Computed values

We ran r²SCAN on KSrAsO4 (P212121) and found that its energy above the hull (EAH) is 0.0 meV/atom, its crystal binding energy relative to isolated atoms is 4.72 eV per atom and its density is 4.12 g cm⁻³.

When BaSrSnSe4 (Ama2) is calculated with r2SCAN+rVV10, the energy above the hull (EAH) is 20 meV/atom, the crystal binding energy relative to isolated atoms is 4.20 eV per atom, the density is 4.85 g cm⁻³ and the heat of formation with spin-orbit effects included is -1.568 eV per atom.

When CrSO4·3H2O (Cc, monoclinic) is calculated with r2SCAN+U, the energy above the hull (EAH) is 62 meV/atom and the density is 2.41 g cm⁻³.

When Tl2ZnBr8 (C2/m, monoclinic) is calculated with r2SCAN+rVV10, the energy above the hull (EAH) is 66 meV/atom, the crystal binding energy relative to isolated atoms is 2.29 eV per atom, the density is 5.23 g cm⁻³ and the heat of formation with spin-orbit effects included is -0.622 eV per atom.

When KCN (Cc) is calculated with r²SCAN, the energy above the hull (EAH) is 123 meV/atom, the crystal binding energy relative to isolated atoms is 4.79 eV per atom and the density is 1.60 g cm⁻³. Measurements on KCN (cubic, Fm-3m) find a density of 1.55 g/cm³ (298 K).

We ran r²SCAN on ordered Ba1.5Sr0.5Ge (Ibam, orthorhombic) and found that its energy above the hull (EAH) is 54 meV/atom, its crystal binding energy relative to isolated atoms is 3.21 eV per atom and its density is 4.53 g cm⁻³.

When NiHCl4 (P-1, triclinic) is calculated with r2SCAN+U+rVV10, the energy above the hull (EAH) is 78 meV/atom and the density is 2.60 g cm⁻³.

We ran r2SCAN+rVV10 on C30H24CoN8O10 (P-1, triclinic) and found that its energy above the hull (EAH) is 250 meV/atom, its crystal binding energy relative to isolated atoms is 5.18 eV per atom and its density is 1.75 g cm⁻³.

We ran r²SCAN on Ag6SeSF2 (P1, triclinic) and found that its energy above the hull (EAH) is 17 meV/atom, its crystal binding energy relative to isolated atoms is 2.99 eV per atom and its density is 7.07 g cm⁻³.

When NaAcSn2Br8 (P2/m, monoclinic) is calculated with r2SCAN+rVV10, the energy above the hull (EAH) is 86 meV/atom, the crystal binding energy relative to isolated atoms is 3.41 eV per atom, the density is 4.43 g cm⁻³ and the heat of formation with spin-orbit effects included is -1.420 eV per atom.

We ran r²SCAN on KTlPtF6 (P-31c, trigonal) and found that its energy above the hull (EAH) is 43 meV/atom, its crystal binding energy relative to isolated atoms is 3.62 eV per atom, its density is 5.56 g cm⁻³ and its heat of formation with spin-orbit effects included is -2.071 eV per atom.

We ran r²SCAN on CaB4O6F2 (P-1, triclinic) and found that its energy above the hull (EAH) is 1 meV/atom, its crystal binding energy relative to isolated atoms is 6.46 eV per atom and its density is 2.36 g cm⁻³.

We ran r2SCAN+rVV10 on Cs2SrU2S7 (I4/mmm) and found that its energy above the hull (EAH) is 39 meV/atom, its crystal binding energy relative to isolated atoms is 4.82 eV per atom, its density is 4.75 g cm⁻³ and its heat of formation with spin-orbit effects included is -1.751 eV per atom.

We ran r2SCAN+rVV10 on MgCd3Te4 (I-42m) and found that its energy above the hull (EAH) is 2 meV/atom, its crystal binding energy relative to isolated atoms is 2.62 eV per atom, its density is 5.28 g cm⁻³ and its heat of formation with spin-orbit effects included is -0.635 eV per atom.

When Ag2PuCl6 (P42/mnm) is calculated with r2SCAN+U, the energy above the hull (EAH) is 3 meV/atom and the density is 4.61 g cm⁻³.

When Y4N2Se2S (C2/m) is calculated with r²SCAN, the energy above the hull (EAH) is 0.0 meV/atom, the crystal binding energy relative to isolated atoms is 5.95 eV per atom and the density is 4.75 g cm⁻³.

We ran r2SCAN+rVV10 on La2PbAt2 (P-3m1, trigonal) and found that its energy above the hull (EAH) is 0.0 meV/atom, its density is 7.14 g cm⁻³, its heat of formation with spin-orbit effects included is -1.168 eV per atom and its density of states at the Fermi level with spin-orbit coupling is 0.03 per eV per atom.

When beta-Y2NCl3 is calculated with r²SCAN, the energy above the hull (EAH) is 0.0 meV/atom, the crystal binding energy relative to isolated atoms is 5.28 eV per atom and the density is 3.59 g cm⁻³.

When Cs2GeSe3 (C2/m) is calculated with r2SCAN+rVV10, the energy above the hull (EAH) is 0.0 meV/atom, the crystal binding energy relative to isolated atoms is 3.36 eV per atom and the density is 4.31 g cm⁻³. In the lab, Cs2GeSe3 (monoclinic) shows a density of 4.248 g/cm³ (calculated from X-ray cell).

When C13H16AgBrN2 (P-1, triclinic) is calculated with r2SCAN+rVV10, the energy above the hull (EAH) is 172 meV/atom, the crystal binding energy relative to isolated atoms is 4.67 eV per atom and the density is 1.93 g cm⁻³.

We ran r²SCAN on Ba2SmSbO6 (Fm-3m, cubic) (remark: 4f levels left out) and found that its energy above the hull (EAH) is 0.0 meV/atom, its density is 6.86 g cm⁻³ and its heat of formation with spin-orbit effects included is -2.889 eV per atom. Experiment gives it a density of 6.901 g/cm³.

We ran r2SCAN+U on GaNbVO6 (P42nm) and found that its energy above the hull (EAH) is 31 meV/atom and its density is 5.45 g cm⁻³.

We ran r2SCAN+rVV10 on NaPbInCl6 (P-31c, trigonal) and found that its energy above the hull (EAH) is 27 meV/atom, its crystal binding energy relative to isolated atoms is 3.23 eV per atom, its density is 3.82 g cm⁻³ and its heat of formation with spin-orbit effects included is -1.552 eV per atom.

We ran r²SCAN on Ba6Y2Al4O15 (P2/c, monoclinic) and found that its energy above the hull (EAH) is 0.0 meV/atom, its crystal binding energy relative to isolated atoms is 6.19 eV per atom and its density is 5.27 g cm⁻³. In the lab, Ba6Y2Al4O15 (monoclinic) shows a density of 5.281 g/cm³ (X-ray density).

We ran r2SCAN+U+rVV10 on Tl2Mn2Br7 (P-1, triclinic) and found that its energy above the hull (EAH) is 86 meV/atom, its density is 5.31 g cm⁻³ and its heat of formation with spin-orbit effects included is -0.950 eV per atom.

When NH4Sb(PO4)F·H2O (P-1, triclinic) is calculated with r2SCAN+rVV10, the energy above the hull (EAH) is 0.0 meV/atom, the crystal binding energy relative to isolated atoms is 4.13 eV per atom, the density is 2.99 g cm⁻³ and the heat of formation with spin-orbit effects included is -1.440 eV per atom.

When Hf15SiO32 (P1, triclinic) is calculated with r²SCAN, the energy above the hull (EAH) is 52 meV/atom, the crystal binding energy relative to isolated atoms is 7.69 eV per atom, the density is 9.74 g cm⁻³, the heat of formation with spin-orbit effects included is -3.701 eV per atom and the E_coh with spin-orbit coupling is 7.57 eV per atom.

When Li2Pb(OH)6 (P2_1/c, monoclinic) is calculated with r²SCAN, the energy above the hull (EAH) is 0.0 meV/atom, the crystal binding energy relative to isolated atoms is 3.76 eV per atom, the density is 4.00 g cm⁻³ and the heat of formation with spin-orbit effects included is -1.276 eV per atom.

We ran r2SCAN+rVV10 on Fr5Br4F (I4, tetragonal) and found that its energy above the hull (EAH) is 77 meV/atom, its density is 5.34 g cm⁻³ and its heat of formation with spin-orbit effects included is -2.084 eV per atom.

We ran r2SCAN+U on Na2NiRhF8 (Cmmm, orthorhombic) and found that its energy above the hull (EAH) is 66 meV/atom and its density is 3.80 g cm⁻³.

We ran r²SCAN on AcAu3Sc4O12 (Im-3, cubic) and found that its energy above the hull (EAH) is 0.0 meV/atom, its crystal binding energy relative to isolated atoms is 5.70 eV per atom, its density is 8.06 g cm⁻³ and its heat of formation with spin-orbit effects included is -2.515 eV per atom.

We ran r2SCAN+rVV10 on Bi4Te2O9Br2 (P4mm, tetragonal) and found that its energy above the hull (EAH) is 31 meV/atom, its crystal binding energy relative to isolated atoms is 3.84 eV per atom, its density is 8.21 g cm⁻³ and its heat of formation with spin-orbit effects included is -1.138 eV per atom.